Task: estimate the r2SCAN shifted to the HSE06 gap result for LuNpO4 (R-3m).
Answer: n$_{⊥c}$ (λ = 589 nm) 2.35 and refractive index at 589 nm for light polarized along c 2.40

Task: estimate the DFT (r2SCAN) result for CeGdAs (I4/mmm).
Answer: R(450 nm) 45 %, R(550 nm) 43 %, R(633 nm) 45 % and R(650 nm) 45 %

Q: What does r2SCAN+U+rVV10 give for MnGe5Cl12 (C2/m)?
A: The manganese electric field gradient (V$_{zz}$) is 0.79 ×10²¹ V/m², the quadrupole asymmetry parameter for manganese is 0.06, the magnitude of the Mn quadrupole coupling constant is 6.34 MHz and the highest ν$_{NQR}$(Mn) is 1.90 MHz.

Task: estimate the DFT (r2SCAN) result for BiMgGa$_2$O$_6$ (C2/c).
Answer: gallium 4p occupation number per atom 0.8, VBM-referenced center of mass of the occupied Ga 4p partial DOS -4.14 eV, oxygen 2p occupation number per atom 5.0 and VBM-referenced center of mass of the occupied O 2p partial DOS -3.16 eV

Task: estimate the DFT (r2SCAN) result for SrAl2O(BO3)2 (P312).
Answer: low-frequency dielectric constant 5.6

Q: What does DFT-PBEsol give for NpSb (001) (Fm$\bar{3}$m) (9.2 Å film)?
A: The total magnetic moment per atom is 1.99 μB per atom.

Q: What does DFT (r2SCAN) give for MnFe$_6$Si (Cmmm)?
A: The mean formation energy of a set of vacancies is 1.62 eV.

Task: estimate the DFT (r2SCAN) result for Au$_6$InSn (P4/mmm).
Answer: E$_{form}$ -0.04 eV atom⁻¹

Q: What does r2SCAN with HSE06 band edges give for a zirconium dopant on a samarium site in RbSmMo$_2$O$_8$ (Pbcn) (remark: further charges may be stable)?
A: The zero-phonon line for hole capture in charge state 0 is 4.27 eV, the lattice relaxation energy for hole capture by the 0 charge state is 0.54 eV, the mean energy of the phonons coupled to hole capture by a centre of charge 0 is 67 meV, the classical barrier for nonradiative hole capture in charge state 0 is 6.40 eV, the emission peak energy for radiative hole capture in charge state 0 is 3.73 eV and the luminescence band width at 300 K for capture of a hole by the defect with charge 0 is 0.48 eV.

Task: estimate the DFT (r2SCAN) result for ZrSiC$_2$ (P3m1) (remark: doubtful).
Answer: electron band mass 0.26 m_e

Task: estimate the r2SCAN+U result for BaNi2(PO4)2 (R-3).
Answer: density of states effective mass for electrons 30 m_e, N$_C$ (300 K) 4.2e+21 per cm³, splitting between the lowest CB and the next like-spin CB 0.00 eV, hole effective mass m$_p$* 4.9 m_e, hole DOS effective mass 11 m_e and N$_V$ (300 K) 8.6e+20 per cm³

Q: What does r2SCAN+rVV10 give for a cubic ZrRh$_3$(100)/tetragonal BaCu$_2$O$_2$(001) junction, fit 2 (remark: this method failed a lab check: work of separation)?
A: The ideal work of separation (W$_{sep}$) is 2.62 J/m^2.

Task: estimate the r2SCAN+rVV10 with HSE06 band edges result for a fluorine dopant on a sulfur site in GaS (P$\bar{6}$m2) (site 2i at 2/3 1/3 0.15).
Answer: transition level ε(0/+) measured from the VBM 1.18 eV, transition level ε(0/+) measured down from the CBM 1.22 eV, transition level ε(−/0) measured from the VBM 1.33 eV and transition level ε(−/0) measured down from the CBM 1.07 eV

Q: What does hybrid DFT (HSE06) give for LaCeO$_2$Cl$_2$ (P4mm)?
A: The maximum absolute local magnetic moment on Ce (atomic-sphere integration) is 0.94 Bohr magnetons.

Task: estimate the DFT (r2SCAN) result for ordered Sr$_{1.5}$Ca$_{0.5}$PaN$_3$ (C2/m).
Answer: VB1–VB2 splitting 0.14 eV

Q: What does r2SCAN+SOC give for CaRuIrGa$_2$ (P4/nmm)?
A: The local orbital moment on Ir for spin quantisation along the c axis is 0.004 Bohr magnetons and the orbital magnetic moment of iridium with spins along the a axis is 0.004 Bohr magnetons.

Task: estimate the DFT-PBEsol result for F_O (site 2 of 3) in TaCsP₂O₈ (C2/m, no. 12) (1 in 24).
Answer: energy of substitution 0.92 eV

Q: What does HSE06+SOC give for CaSn4Te5 (Immm)?
A: The intrinsic conductivity normalised by the relaxation time τ at 300 K is 0.00040 ×10¹⁸ per Ω m s, the intrinsic conductivity normalised by the relaxation time τ at 600 K is 0.066 ×10¹⁸ per Ω m s and the intrinsic conductivity normalised by the relaxation time τ at 900 K is 0.54 ×10¹⁸ per Ω m s.

Q: What does hybrid DFT (HSE06) give for Ag3RuO4 (P4122)?
A: The theoretical lowest direct bandgap is 1.58 eV.

Task: estimate the r2SCAN+rVV10 result for F-43m BN(110) on I4/mmm BaO2(001).
Answer: ideal work of separation (W$_{sep}$) 0.727 J/m^2, shortest nearest-neighbour distance across the interface 2.46 angstrom and interface dipole potential step ΔV 0.838 eV

Task: estimate the DFT (r2SCAN) result for YHfAl$_4$ (F$\bar{4}$3m).
Answer: R(450 nm) 60 %, R(550 nm) 64 %, R(633 nm) 60 % and R(650 nm) 59 %

Task: estimate the DFT (r2SCAN) result for Cu$_4$Au$_3$ (Immm).
Answer: DOS(E$_F$) (with SOC) 0.27 per eV per atom

Q: What does DFT (r2SCAN) give for CaAg4Al (Cmmm)?
A: The hyperbolic bandwidth is 0.00 eV and the interband ε$_2$ averaged over 800–2500 nm is 22.

Q: What does r2SCAN+rVV10 give for Tl$_5$Nb$_2$Cl$_{12}$ (C2/m)?
A: The total magnetic moment per atom is 0.00 μB per atom.